Within r2SCAN meta-GGA, Ba$_{2}$Au$_{7}$As (space group P$\bar{4}$m2) is found to have a colour CIELAB (L*) of 79, a colour CIELAB (a*) of 0.00, a colour CIELAB (b*) of 3 and a colour CIELAB (C*) of 3.
Within r2SCAN+rVV10, amorphous 63TiO$_{2}$-21.9Nb$_{2}$O$_{5}$-15.1Ta$_{2}$O$_{5}$ (mol%) (remark: a learned potential made the glass; this method failed its lab check; its conductivities tend to be low) is found to have a Allen-Feldman thermal conductivity (100 K) of 0.416 W/(m K), a Allen-Feldman thermal conductivity (150 K) of 0.586 W/(m K), a Allen-Feldman thermal conductivity (200 K) of 0.709 W/(m K), a Allen-Feldman thermal conductivity (250 K) of 0.799 W/(m K), a Allen-Feldman thermal conductivity (400 K) of 0.950 W/(m K) and a Allen-Feldman thermal conductivity (500 K) of 1.00 W/(m K).
Within r2SCAN meta-GGA, Sc3ZrSb2 (space group P-4m2) is found to have a formation energy of -0.9 eV/atom.
LaRhSn (space group Pnma) was studied in r2SCAN meta-GGA, where its wavelength (dip in reflectance) equals 580 nm and its reflectance (dip in reflectance) equals 43 %.
tetragonal Na$_{3}$SbS$_{4}$ (space group P$\bar{4}$2$_{1}$c) was studied in rVV10 (remark: without LO-TO splitting), where its highest zone-center phonon frequency equals 363 cm-1.
La2Ti2SiO9 (space group C2/m) was studied in r2SCAN with HSE06 band edges (remark: only lower bounds), where its p type limit above valence band equals 1.71 eV and its n type limit below conduction band equals -0.40 eV.
NbRuCuAl (space group F$\bar{4}$3m) was studied in DFT (PBEsol), where its elastic constant C44 equals 83.13 GPa, its Poisson's ratio (Hill average) equals 0.397, its longitudinal speed of sound in a polycrystal equals 5.623 km/s, its transverse speed of sound in a polycrystal equals 2.324 km/s and its elastic Debye temperature equals 323.1 K.
amorphous 87.6ZnO-6.7Ga$_{2}$O$_{3}$-5.6Al$_{2}$O$_{3}$ (mol%) was studied in r2SCAN+rVV10 (remark: a learned potential made the glass), where its harmonic heat capacity (500 K) equals 0.595 J/(g K) and its harmonic heat capacity (600 K) equals 0.612 J/(g K).
Within r2SCAN+rVV10 with HSE06 band edges, Fm-3m Rh2P(110) on F-43m YNiSb(110) (remark: this method failed a lab check: a barrier's change between two metals on one substrate) is found to have an electron barrier of 0.14 eV and a hole barrier of 0.26 eV.
MnPdAu2 (space group I-4m2) was studied in r2SCAN meta-GGA, where its sizes of spin moments (with spin-orbit coupling, Mn) equals 4.27 μB and its net spin moment (with spin-orbit coupling) equals 4.50 μB per formula unit.
BaCaBr4 (space group P2/c) was studied in r2SCAN+rVV10, where its energy above hull equals 27 meV/atom, its cohesive energy equals 4.13 eV/atom and its density equals 3.96 g/cm³.
Within r2SCAN meta-GGA, Ti$_{3}$PtC (space group Cmcm) is found to have a states at the Fermi level of 0.49 per eV per atom.
Within r2SCAN meta-GGA, VS (space group Cmcm) (for T = 300 K) is found to have a cubic forces at classical thermal displacements percent of harmonic of 16, a four phonon percent of heat carrying phonons scattering of 6 and a tunnelling percent of conductivity of 1.
Interstitial O in Zn4P6ON12 (space group I-43m) was studied in r2SCAN with HSE06 band edges, where its zero phonon line (hole capture at charge -1) equals 2.82 eV, its relaxation energy (hole capture at charge -1) equals 2.33 eV, its mean phonon energy (hole capture at charge -1) equals 16 meV, its lower bound on the Huang Rhys factor (hole capture at charge -1) equals 142.3 and its classical barrier to nonradiative capture (hole capture at charge -1) equals 0.03 eV.
Fm-3m Ba2MgWO6(111) on R-3m Sb2Te3(0001) was studied in r2SCAN+rVV10, where its work of separation equals 0.41 J/m², its shortest distance across equals 2.89 Å and its interface dipole equals -0.43 eV.
N$_{2}$TeSe$_{2}$ (space group C2/m) was studied in r2SCAN+rVV10, where its elastic constant (C46) equals -0.4 GPa.
Mg$_{2}$FeNbO$_{6}$ (space group R3) (for T = 600 K) was studied in r2SCAN+U, where its lattice thermal conductivity equals 3.9 W/(m K), its isotopically pure lattice thermal conductivity equals 3.9 W/(m K), its lattice thermal conductivity in 100 nm grains equals 3.1 W/(m K), its lattice thermal diffusivity equals 1.1 mm²/s, its isochoric heat capacity equals 3.61 MJ/(m³ K) and its heat capacity weighted anharmonic linewidth percent of frequency equals 4.1.
Cd$_{2}$SnPbGe$_{2}$P$_{2}$As$_{2}$ (space group P1) (biaxially strained by +1.6% in the (100) plane) was studied in r2SCAN meta-GGA, where its longest distance from P to its first shell of neighbours equals 2.733 Å and its strain normal to the (100) plane equals -1.248 %.
Re$_{3}$Be$_{4}$B$_{4}$ (space group I4/mmm) was studied in r2SCAN meta-GGA, where its formation energy equals -0.1 eV/atom.
Within r2SCAN+rVV10, Tl$_{3}$Ca$_{2}$PaS$_{6}$ (space group C2/m) is found to have a formation energy of -1.6 eV/atom.
Ca$_{5}$Ga$_{2}$Ge$_{5}$ (space group C2/m) was studied in r2SCAN meta-GGA, where its volume equals 24 Å³/atom.
Within r2SCAN+rVV10, C13H14N2O2S (space group P21) is found to have an energy above hull of 246 meV/atom, a cohesive energy of 4.83 eV/atom and a density of 1.45 g/cm³.
Within r2SCAN+SOC, La2TaO4Cl3 (space group Pmmn) is found to have a valence spin splitting of 0.00 meV, a valence spin splitting coefficient α of 0.00 eV Å, a conduction spin splitting of 0.00 meV and a conduction spin splitting coefficient α of 0.00 eV Å.
Within TASK, Ti$_{3}$FeAl$_{4}$ (space group P4/mmm) is found to have a density of states within about 0.2 eV of the Fermi level of 0.738 states/eV per atom.
Within r2SCAN+rVV10, Na$_{2}$CaUSe$_{4}$ (space group P2/m) is found to have a field gradient Vzz (Ca) of 0.66 ×10²¹ V/m², a field gradient's asymmetry (Ca) of 0.43, a quadrupole coupling size (Ca) of 0.647 MHz and a highest NQR line (Ca) of 0.136 MHz.
La$_{2}$GaGe (space group Amm2) was studied in r2SCAN meta-GGA, where its bulk modulus equals 59 GPa.
Within DFT (PBEsol), MgCdHg$_{3}$Te$_{5}$ (space group R3m) is found to have a lowest optical phonon at the zone centre (negative if imaginary) of 15.97 cm⁻¹.
K3Cr(OH)6 (space group R-3c) was studied in r2SCAN+U and HSE06 (remark: has imaginary modes), where its electronic permittivity equals 2.48, its refractive index equals 1.58, its birefringence equals 0.052, its reflectance below the gap equals 0.050, its electronic polarisability equals 14.3 Å³ per formula unit and its highest polar longitudinal frequency equals 3789 cm-1.
Sc$_{2}$Zn$_{3}$Al (space group P6$_{3}$/mmc) was studied in r2SCAN meta-GGA, where its nearest neighbours (Zn–Zn) equals 2.53 Å, its nearest neighbours (Zn–Al) equals 2.63 Å and its nearest neighbours (Sc–Zn) equals 3.01 Å.
Within r2SCAN meta-GGA, the (-111) surface of Cu4NiSi2S7 (space group P1) (ending in Cu over S and SiS, from the bulk band edges) is found to have a surface ionization energy of 5.5 eV.
Within DFT (PBEsol), ScCdPt$_{4}$ (space group F$\bar{4}$3m) is found to have a lowest optical phonon at the zone centre (negative if imaginary) of -41.95 cm⁻¹.
A neutral Ba vacancy in BaNb(PO$_{4}$)$_{2}$ (space group C2/m) (Ba-rich chemical potentials) was studied in r2SCAN meta-GGA, where its formation energy equals 5.4 eV.